crystal; space group; method; result; measured
Si₂O₃(OH)₂; C2; r²SCAN+rVV10; "crystal density 2.22 g cm⁻³; energy relative to the most stable decomposition products 30 meV/atom; E_coh 5.53 eV atom⁻¹"; Si2O3(OH)2 (monoclinic, P2/c): density 2060 kg/m³
MgZr₃P₄; Pm3̄m; r²SCAN; "crystal density 4.69 g cm⁻³; energy relative to the most stable decomposition products 33 meV/atom; E_coh 5.35 eV atom⁻¹; density of states at the Fermi energy 0.29 per eV per atom"; -
BiCdTe; R-3m; r²SCAN+D4; "crystal density 7.25 g cm⁻³; energy relative to the most stable decomposition products 92 meV/atom; density of states at the Fermi energy 0.04 per eV per atom"; -
BaPr₂Sc₂O₇; P4₂/mnm; r²SCAN; "crystal density 5.95 g cm⁻³; energy relative to the most stable decomposition products -34 meV/atom"; -
GeSiCl; P3̄m1; r²SCAN+rVV10; "crystal density 3.11 g cm⁻³; energy relative to the most stable decomposition products 69 meV/atom; E_coh 3.95 eV atom⁻¹"; -
Na₂PtO₂; Immm; r²SCAN+rVV10; "crystal density 6.81 g cm⁻³; energy relative to the most stable decomposition products -17 meV/atom; E_coh 4.07 eV atom⁻¹"; -
Gd₂CO; R3̄m; r²SCAN; "crystal density 8.89 g cm⁻³; energy relative to the most stable decomposition products 17 meV/atom; E_coh 6.43 eV atom⁻¹; density of states at the Fermi energy 0.07 per eV per atom"; -
Mo₅Si₃C; P6₃/mcm; r²SCAN; "crystal density 8.01 g cm⁻³; energy relative to the most stable decomposition products 41 meV/atom; E_coh 5.85 eV atom⁻¹; density of states at the Fermi energy 0.46 per eV per atom"; -
ScBC; P63/mmc; PBE; "crystal density 4.19 g cm⁻³; energy relative to the most stable decomposition products -2 meV/atom; E_coh 6.68 eV atom⁻¹; density of states at the Fermi energy 0.12 per eV per atom"; -
Nd₂CoCrO₆; P2₁/c; r²SCAN; "crystal density 7.37 g cm⁻³; energy relative to the most stable decomposition products -6 meV/atom"; -
MgFeO₂(OH); P3̄m1; r²SCAN+rVV10; "crystal density 3.67 g cm⁻³; energy relative to the most stable decomposition products 66 meV/atom; E_coh 4.90 eV atom⁻¹"; -
VCoNi; Imm2; r²SCAN; "crystal density 8.29 g cm⁻³; energy relative to the most stable decomposition products 89 meV/atom; E_coh 4.76 eV atom⁻¹; density of states at the Fermi energy 0.91 per eV per atom"; -